Computed values

At the r²SCAN + SOC level, Ni2IrGe (P4/mmm) shows a magnetic polarization J (spin only) of 0.20 T.

At the DFT (r2SCAN) level, Pt4FePd3 (P4/mmm) (at the lattice parameters of Mn3FePt4) shows an average distance from each atom to its closest neighbor of 2.671 angstrom and an avg. NN distance at the Pd site (12 neighbors) of 2.787 angstrom.